{"formula": "stannite Cu₂CdSnS₄", "sg": "I4̄2m, No. 121", "case": "Sn_Cu", "xc": "r²SCAN with HSE06 band edges", "remark": "further charges may be stable", "emission FWHM at room temperature for electron capture in charge state +2 [eV]": 0.34}
{"formula": "ordered ScTe₂.₅S₀.₅", "sg": "Cm, No. 8", "xc": "r²SCAN+D3(BJ)", "ΔEf [eV/atom]": -0.87}
{"formula": "YZn₃N₃", "sg": "P6₃/mmc, No. 194", "case": "Zr_Y", "xc": "DD-RSH-CAM", "transition level ε(0/+) measured from the VBM [eV]": 2.06, "donor ionization energy (0/+) [eV]": 0.00}
{"formula": "(112̄) ZnPSe₂S surface", "sg": "C2/m, No. 12", "xc": "DFT-r2SCAN", "specific surface energy [J/m²]": 0.12}
{"formula": "NaMnO₂", "sg": "Pmmn, No. 59", "case": "at 600 K", "xc": "r²SCAN+U", "force from third-order IFCs as % of that from second-order IFCs at classical thermal displacements": 22, "percentage contribution of four-phonon processes to the scattering of heat-carrying phonons": 26, "off-diagonal contribution to lattice thermal conductivity in percent": 10}
{"formula": "Ir₃InAl₂", "sg": "P4/mmm, No. 123", "case": "neutral Ir_Al, 24-atom cell, from the pure elements", "xc": "r²SCAN+SOC", "E_form [eV]": 3.57}
{"formula": "Sc6PtP2Se3", "sg": "C2/m", "xc": "DFT-r2SCAN", "Drude plasma frequency [eV]": 2.70, "root-mean-square Fermi velocity [×10⁵ m/s]": 3.34, "interconnect figure of merit ρλ [×10⁻¹⁶ Ω m²]": 24.3, "smallest principal plasma frequency [eV]": 2.13, "largest principal plasma frequency [eV]": 3.01, "ρλ product along the best axis [×10⁻¹⁶ Ω m²]": 21.2}
{"formula": "C₉H₈OS", "sg": "P2₁2₁2₁, No. 19", "xc": "r²SCAN with spin–orbit coupling", "valence-band spin splitting [meV]": 0.00, "CB spin splitting [meV]": 0.00}
{"formula": "TmCo₂B₂C", "sg": "I4/mmm, No. 139", "xc": "DFT-r2SCAN", "largest sphere-integrated spin magnetic moment (4f moments omitted) [Bohr magnetons]": 0.98}
{"formula": "Sr₂InIrO₆ double perovskite", "xc": "DFT-r2SCAN", "splitting between the top valence band and the next same-spin band [eV]": 0.00}
{"formula": "C₉H₁₀ClCuNO₃P", "sg": "P1̄, No. 2", "xc": "r²SCAN+rVV10", "volume per atom [Å^3/atom]": 10.7}
{"formula": "Pb₂₇Ti₂RuO₃₃", "sg": "P1, No. 1", "xc": "r²SCAN+rVV10", "theoretical band gap [eV]": 0.77}
{"formula": "Ga₂TeS₂", "sg": "Cc, No. 9", "case": "Te_Ga, site 4a at 0 0.07 0", "xc": "DD-RSH-CAM", "acceptor ionization energy (-/0) [eV]": 1.43, "transition level ε(-/0) measured down from the CBM [eV]": 1.47, "transition level ε(2-/-) measured from the VBM [eV]": 2.28, "transition level ε(2-/-) measured down from the CBM [eV]": 0.62, "transition level ε(3-/2-) measured from the VBM [eV]": 2.65, "transition level ε(3-/2-) measured down from the CBM [eV]": 0.25}
{"formula": "Cs₂NaVF₆", "sg": "C2/m, No. 12", "xc": "r²SCAN+U", "Cs-projected ⟨ωph⟩ [cm-1]": 66, "Na-projected ⟨ωph⟩ [cm-1]": 209, "V-projected ⟨ωph⟩ [cm-1]": 323, "F-projected ⟨ωph⟩ [cm-1]": 250}
{"formula": "Fe₆RhPt", "sg": "P4/mmm, No. 123", "xc": "DFT-r2SCAN", "colour parameter L*": 80, "color coordinate a*": 2, "yellowness (b*)": 5, "C* (CIELAB color)": 5}
{"formula": "TlSrLaCuO5", "sg": "P4mm", "xc": "DFT-r2SCAN", "E_hull [meV atom⁻¹]": 3, "energy of cohesion [eV/atom]": 5.00, "density ρ [g/cm³]": 7.58, "ΔHf (incl. SOC) [eV/atom]": -2.116}